Calculated properties

With PET-OMAD-S (machine-learned potential), we obtain for HgSe4SnZn (I-4, #82) a cell volume V of 374.4 Å³ and a number of atoms in the cell of 14.
Calculations on KFe3Cl12 (R3c) with r2SCAN+U+rVV10 yield a volume of the unit cell (hexagonal axes) of 3116 Å³ and a number of atoms in the cell of 96.
With SG4, we obtain for AuBr6Cu (R-3, #148) a unit-cell volume (hexagonal axes, 24 atoms) of 630.6 Å³.
Calculations on GeO2Pb (Cmc2_1, #36) with MACE-MPA-0 (machine-learned potential) yield a conventional cell volume (16 atoms) of 281.5 Å³.
With r²SCAN, we obtain for BeN2SY2 (R-3m, #166) a volume of the conventional unit cell (hexagonal axes, Z = 3) of 305.6 Å³.
Calculations on Ag2InGaSe2Te2 (C2) with r²SCAN yield a volume of the unit cell of 469.3 Å³, a number of atoms in the cell of 16 and a volume per atom of 29.33 Å³.
Calculations on ScV2MoC3H (R3m, #160) with r²SCAN yield a unit cell volume (hexagonal axes) of 238.1 Å³ and a number of atoms in the cell of 24.
With r2SCAN+rVV10, we obtain for Mg4SSe3 (Pmm2, #25) a conventional cell volume of 200.9 Å³ and a number of formula units Z of 1.
Calculations on BaSb2O6 (barium antimonate) (P4/mmm, #123) with HSE yield a unit cell volume (9 atoms) of 124.3 Å³ and a volume per atom of 13.81 Å³.
Calculations on Cu2SbBr (P3m1) with PBE+D3(BJ) yield a volume of the unit cell (12 atoms) of 280.9 Å³.
With PET-MAD-S 1.6+D3(BJ) (machine-learned potential), we obtain for AlBNP (P-6m2, #187) a unit cell volume (Z = 1) of 57.38 Å³.
With B1WC, we obtain for HgMg3Se2Te2 (Amm2, #38) a unit cell volume of 475.2 Å³, a number of formula units Z of 2 and a volume per atom of 29.70 Å³.
Calculations on Al2LuO6Y (Fm-3m, #225) with GGA-PBEsol yield a cell volume (Z = 4) of 391.5 Å³.
Calculations on antifluorite rubidium telluride with mBEEF yield a unit cell volume (Z = 4) of 633.9 Å³ and a volume per atom of 52.82 Å³.
With r²SCAN, we obtain for AuIn (P6_3/mmc, #194) a unit cell volume (Z = 2) of 89.36 Å³.
Calculations on Ni2Si2Y (I4/mmm, #139) with revTPSS yield a cell volume of 145.6 Å³ and a number of atoms in the cell of 10.
With r2SCAN+U, we obtain for CsCoF4 (P-1) a conventional cell volume (12 atoms) of 214.0 Å³.
With r2SCAN+U, we obtain for GaMnO5Sb (Pbam, #55) a unit cell volume of 361.9 Å³, a number of formula units Z of 4 and a volume per atom of 11.31 Å³.
With GGA-PBEsol, we obtain for GeNi3Sc2Sn (Pm, #6) a unit-cell volume (Z = 2) of 216.4 Å³.
Calculations on AgSn2Br5 (C2/c) with r²SCAN yield a cell volume (32 atoms) of 984.0 Å³ and a volume per atom of 30.75 Å³.
Calculations on Ga2SSeTe (Cc, #9) with HSE yield a cell volume V (20 atoms) of 557.6 Å³.
With GGA-PBEsol, we obtain for BiMg3Sb (C2/m, #12) a conventional cell volume of 533.2 Å³, a number of formula units Z of 4 and a volume per atom of 26.66 Å³.
Calculations on Ir2Sr2Zn (Immm, #71) with r²SCAN yield a unit cell volume (10 atoms) of 227.7 Å³ and a volume per atom of 22.77 Å³.
Calculations on Al7As6InP2 (Pm, #6) with HSE yield a unit cell volume of 365.6 Å³, a number of atoms in the cell of 16 and a volume per atom of 22.85 Å³.